{"formula": "film of half-Heusler LiZnN(110) on rhombohedral BaTiO3(11-20)", "xc": "r2SCAN+rVV10 with HSE06 band edges", "band offset VBM(LiZnN) − VBM(BaTiO3) [eV]": 2.87, "band offset CBM(LiZnN) − CBM(BaTiO3) [eV]": 1.10}
{"formula": "NaSn4(PO4)3", "sg": "R3c", "xc": "r²SCAN", "average Bader volume per Na atom [Å^3]": 9.2, "average Bader volume per Sn atom [Å^3]": 26.3, "average Bader volume per P atom [Å^3]": 2.8, "average Bader volume per O atom [Å^3]": 16.8}
{"formula": "TiIrGe", "sg": "P-62c", "xc": "r²SCAN", "magnitude of the Ge quadrupole coupling constant [MHz]": 19.8, "highest Ge NQR frequency [MHz]": 3.12}
{"formula": "Li4MgPtS4", "sg": "C2/m", "xc": "HSEsol", "cell volume per atom [Å³/atom]": 17}
{"formula": "ScTiCo4Al2", "sg": "P4/mmm", "xc": "r²SCAN", "average Bader volume per Sc atom [Å^3]": 9.4, "average Bader volume per Ti atom [Å^3]": 9.2, "average Bader volume per Co atom [Å^3]": 17.2, "average Bader volume per Al atom [Å^3]": 7.4}
{"formula": "Ca2TaMoO6", "sg": "P2_1/m", "xc": "r2SCAN+U", "tantalum 5d occupation number per atom": 2.4, "centroid of the occupied Ta 5d PDOS (E_VBM = 0) [eV]": -5.60, "molybdenum 4d occupation number per atom": 4.1, "centroid of the occupied Mo 4d PDOS (E_VBM = 0) [eV]": -2.88, "oxygen 2p occupation number per atom": 5.1, "centroid of the occupied O 2p PDOS (E_VBM = 0) [eV]": -4.03}
{"formula": "InAsS3", "sg": "Immm", "xc": "DFT-LDA", "average electron effective mass [m_0]": 1.00}
{"formula": "Ba2VN3(021) surface", "sg": "Cmce", "case": "outermost layer Ba, subsurface N, Ba, N, V, N and BaN2, from the bulk band edges", "xc": "r²SCAN", "surface electron affinity [eV]": 0.4}
{"formula": "Ba3TiTa4O15", "sg": "P4/mbm", "xc": "r²SCAN", "density of states effective mass for electrons [m_0]": 3.0, "N_c at 300 K [cm^-3]": 1.3e+20, "E_CB2 − E_CB1 [eV]": 0.00, "hole mass [m_0]": 5.6, "m*_DOS,h [m_0]": 8.7, "N_v at 300 K [cm^-3]": 6.5e+20}
{"formula": "ZrSiS", "sg": "P4/nmm", "xc": "HSEsol", "single-crystal elastic constant C33 [GPa]": 261, "single-crystal elastic constant C44 [GPa]": 98.9, "single-crystal elastic constant C66 [GPa]": 144}
{"formula": "BaLaAu2Sn2", "sg": "P-3m1", "xc": "r²SCAN", "magnetic polarization J [T]": 0.039, "DOS spin polarization at E_F [%]": -39}
{"formula": "In2Al2PAs3", "sg": "P-4m2", "xc": "HSE", "cell volume per atom [Å³/atom]": 25}
{"formula": "AgV(SO4)2", "sg": "R-3", "xc": "r2SCAN+U", "in-plane (ab) electron effective mass [m_0]": 9.3, "c-axis electron effective mass [m_0]": 30}
{"formula": "SrPbNb2O8", "sg": "C2/m", "xc": "HSE", "lowest zone-center optical phonon frequency (negative if imaginary) [cm⁻¹]": 73.40}
{"formula": "YRhSi2", "sg": "Cmcm", "xc": "r²SCAN", "bandwidth of hyperbolic dispersion [eV]": 0.00, "average interband contribution to Im(ε) in the 800–2500 nm range": 24}
{"formula": "germanium-antimony-tellurium-selenium glass (45 at.% Ge, 11 at.% Sb, 15 at.% Te and 29 at.% Se)", "xc": "r2SCAN with HSE06's shift", "remark": "a learned potential made the glass", "index of refraction at 1550 nm": 4.426}